formula, method, separation work [J/m2], d_min (film–substrate) [Å], interface dipole (ID) [eV]
rhombohedral BaGeF₆(11-20) covered by cubic YN(100), r2SCAN+rVV10, 0.57, 2.45, -0.10